Calculated properties

HSE06 + spin-orbit coupling run on irarsite (IrAsS) (P213), electrons finished: maximum power factor per unit relaxation time (PF/τ) at 300 K = 7.2 ×10¹⁰ W/(m K² s), maximum power factor per unit relaxation time (PF/τ) at 600 K = 28 ×10¹⁰ W/(m K² s), maximum power factor per unit relaxation time (PF/τ) at 900 K = 50 ×10¹⁰ W/(m K² s)
MS2 run on blue gold (AuIn2) finished: electronic DOS in a window of about ±0.2 eV centered on the Fermi energy = 0.323 states/eV per atom, average electron speed at the Fermi level = 12.11 10⁵ m/s
r²SCAN+rVV10 run on trigonal KCeHgCl6 (P-31c, #163) finished: mean net atomic charge of K from Bader analysis = 0.87 e, mean net atomic charge of Ce from Bader analysis = 2.09 e, mean net atomic charge of Hg from Bader analysis = 0.97 e, mean net atomic charge of Cl from Bader analysis = -0.66 e
r²SCAN+rVV10 shifted to the HSE06 gap run on orthorhombic CsAgSe4 (P2_12_12_1, #19) finished: refractive index along the a axis at 589 nm = 3.46, refractive index at 589 nm for light polarized along b = 3.18, real part of the refractive index for E ∥ c at 589 nm = 2.86
r²SCAN+rVV10 run on NbVSe4 (P-6m2) finished: net magnetization = 0.17 T, spin polarization at the Fermi level = -40 %
HSE06 run on monoclinic CaLaFeSnO6 (Pc, #7) finished: largest local moment = 4.05 μB, net magnetization = 0.00 T, magnetic energy difference ΔE = E_other − E_FM (lowest-energy other order) = -16 meV per magnetic atom
r²SCAN shifted to the HSE06 gap run on LuBiO3 (Pnma) finished: refractive index along the a axis at 589 nm = 2.33, refractive index at 589 nm for light polarized along b = 2.36, real part of the refractive index for E ∥ c at 589 nm = 2.40
r2SCAN run on monoclinic ZnSiPSb (Cc, #9), +1.5% biaxial strain in (001), no Poisson relaxation finished: calculated direct band gap = 1.079 eV
r2SCAN run on Sr2Zn3As2O2 (I4/mmm) finished: calculated band gap = 1.07 eV
HSE06 + spin-orbit coupling run on monoclinic bismuth disulfide (C2/m, #12), conduction-band electrons finished: largest ratio of power factor to scattering time at 300 K with a thermopower of at least 100 μV/K in magnitude = 5.6 ×10¹⁰ W/(m K² s)
r2SCAN run on K2ZnSb(SH)S3 (P-1) finished: wavenumber ν̃ of the most intense IR line = 305 cm⁻¹, integrated intensity of the strongest infrared absorption band = 412 km/mol, sum of IR intensities = 1862 km/mol, highest longitudinal-optic (LO) polar mode frequency = 2651 cm⁻¹
r2SCAN run on MnRhPt14 (Amm2) finished: calculated band-gap energy (incl. SOC) = 0.00 eV